Simulation summary

Al4Ca3Ga2 [C2/m, monoclinic] by r2SCAN -> volume-normalized absorption cross section of a small nanosphere in water (400–700 nm) 13 μm²/μm³, volume-normalized absorption cross section of a small nanosphere in water (700–1350 nm) 4.6 μm²/μm³
CGeSi [P3m1, trigonal], P = 9 GPa by r2SCAN -> lowest optical phonon frequency at Γ (imaginary shown as negative) 85.83 cm-1
Ca2GaMg3Pt2 [Cm, monoclinic] by r2SCAN -> elastic constant C11 74.9 GPa, elastic constant C12 36.3 GPa, elastic constant C13 31.9 GPa, elastic constant C22 92.3 GPa, elastic constant C23 56.3 GPa, elastic constant C33 89.4 GPa
GeMg2N4Si [Pmn21, orthorhombic], point defect Ge_Mg by r²SCAN with HSE06 band edges (remark: further charges may be stable) -> zero-phonon transition energy for hole capture by the q = 0 defect 3.02 eV, relaxation energy for hole capture in charge state 0 0.96 eV, mean phonon energy Eph for capture of a hole by the 0 charge state 62 meV, Huang–Rhys factor (lower bound) for hole capture in the 0 charge state 15.4, classical activation barrier to radiationless hole capture at a centre of charge 0 1.12 eV, peak emission energy Eem for hole capture at charge 0 (if radiative) 2.07 eV
Ca2O6ScU [P21/c, monoclinic] by r²SCAN+U -> m*_DOS (electrons) 2.0 m0, conduction band effective density of states Nc at 300 K 6.9e+19 cm^-3, E(next same-spin CB) − E(lowest CB) 0.00 eV, ΔE from CBM to opposite-spin CBM 0.18 eV, effective hole mass for density of states calculations 30 m0, Nv at 300 K 4.1e+21 cm^-3
Nb2RuPt6 [C2/m] by r2SCAN -> resistivity × MFP, worst axis 16.4 ×10⁻¹⁶ Ω m²
CN5Y4Zr2 [C2/m, monoclinic] by PBEsol -> average volume per atom 13.6 Å³/atom
Ba5Bi2OSe [P4/mmm] by SevenNet-0+D3(BJ) (machine-learned potential) (remark: without LO-TO splitting) -> maximum zone-center phonon frequency (no LO-TO splitting) 253 cm-1
AlCrMn [P3m1, trigonal] by r2SCAN -> total magnetic moment per atom 0.00 μ_B/atom
MnPt6Ta [P4/mmm, tetragonal] by r2SCAN -> nearest-neighbour spacing d(Pt–Pt) 2.75 Å, Ta–Pt nearest-neighbor distance 2.77 Å, Mn–Pt nearest-neighbor distance 2.79 Å
O9Ta2Te2 [P21/c, monoclinic], point defect F_O, 4e site (0.28, 0.07, 0.91) by r²SCAN with HSE06 band edges (remark: further charges may be stable) -> zero-phonon transition energy for hole capture by the q = 0 defect 3.40 eV, relaxation energy for hole capture in charge state 0 1.64 eV, mean phonon energy Eph for capture of a hole by the 0 charge state 47 meV, classical activation barrier to radiationless hole capture at a centre of charge 0 0.47 eV, peak emission energy Eem for hole capture at charge 0 (if radiative) 1.76 eV, PL band width W(300 K) for hole capture by the 0 state 0.77 eV
HfO4Si [I41/amd, tetragonal], (V_Hf–F_O) defect complex by HSE06 (remark: F_O–v_Hf(-5) has rearranged away from the named sites; the host may rearrange around F_O–v_Hf(-5); F_O–v_Hf(-5) may not be converged) -> (-3/-5) transition level above the valence band 6.95 eV, (-3/-5) transition level below the conduction band 0.29 eV
NbO8Sb3 [Pc, monoclinic], temperature: 600 K by r2SCAN -> phonon frequency below which 50% of the heat is carried 57 cm-1, phonon frequency below which 90% of the heat is carried 298 cm-1
ordered Mg0.25Zn0.75Se [I-42m, tetragonal], temperature: 300 K by r2SCAN -> phonon thermal conductivity (κph) 13 W m-1 K-1, isotopically pure lattice thermal conductivity 13 W m-1 K-1, lattice thermal conductivity κL for 100 nm grains 5.6 W m-1 K-1, phonon thermal diffusivity 7.8 mm²/s, constant-volume volumetric heat capacity ρc_v 1.65 MJ/(m³ K), Cv-weighted anharmonic phonon linewidth as % of frequency 0.85
(0001) O12VY6 surface [R-3, rhombohedral] by r2SCAN -> E_vac − EF 6.20 eV
Ba2(BO3)Br [P-3m1], Br vacancy by r²SCAN with HSE06 band edges -> unpaired-electron count n_unp at a net charge of +1 0.00, unpaired-electron count n_unp at a net charge of 0 1, unpaired-electron count n_unp at a net charge of -1 0.00
AsLaS [Pnma, orthorhombic] by r2SCAN -> formation energy relative to the convex hull 0.0 meV atom⁻¹, cohesion energy 5.16 eV/atom, mass per unit volume 5.60 g cm⁻³
RuAl2(101)/tetragonal ZrO2(001) by r²SCAN+rVV10 -> interface separation energy 1.43 J/m^2, minimum distance across the interface d_min 1.81 Å, interface dipole (ID) 0.36 eV
AlMgS4V [Imma, orthorhombic] by r2SCAN -> theoretical Eg^dir 0.24 eV
InGaP2(001) [zincblende (100)]/GaP(100) heterointerface, fit 2 by r²SCAN+rVV10 with HSE06 band edges (remark: not checked against measurements) -> ΔEv (InGaP2 relative to GaP) 0.11 eV, ΔEc (InGaP2 relative to GaP) -0.32 eV
Ge4PtRh2 [C2/m, monoclinic] by r2SCAN -> heat of formation -0.42 eV/atom
BaPtSi2Sn [I4mm, tetragonal] by SevenNet-0 (machine-learned potential) -> Debye temperature derived from elastic moduli 183.1 K
Ba3O12SrTi4 [I4mm, tetragonal] by r²SCAN shifted to the HSE06 gap -> refractive index for 589 nm light polarised normal to the c axis 2.33, index of refraction along c at a wavelength of 589 nm 2.27
NdCd(100)/hexagonal GaN(11-20) by r²SCAN+rVV10 (remark: this method failed a lab check: work of separation) -> interface separation energy 3.14 J/m^2